When monoclinic CsCoMn2O6 in C2/m, #12 is calculated with r2SCAN+U, the total spin moment per formula unit is 6.0 μB.
We ran r2SCAN on monoclinic RbHf5Te8 in C2/m, #12 and found that its net magnetic moment is 0.00 μB per formula unit.
When orthorhombic Pb3MnV2O9 in Cmcm, #63 is calculated with r2SCAN (remark: another spin order may be lower), the total magnetic moment per formula unit is 5.00 μB.
We ran r2SCAN on cubic Rh2MnPb in Fm-3m, #225 and found that its magnetic moment is 5.0 μB/formula unit.
When cubic ZrO2 in Fm-3m, #225 is calculated with r2SCAN, the net magnetic moment is 0.00 μB per formula unit.
When Cu5O2(PO4)2 in P-1 is calculated with r2SCAN, the total magnetic moment is 0.00 μB per formula unit.
We ran r2SCAN+rVV10 on orthorhombic MgGa2SiAs4 in I212121, #24 and found that its total spin moment is 0.00 μB per formula unit.
When MgW2O6 in P42/mnm is calculated with r2SCAN, the magnetic moment per formula unit is 0.00 μB.